Computed values

Within r2SCAN, Cu12Ga3Ge (Pmm2) is found to have a total spin moment per formula unit of 0.00 μB.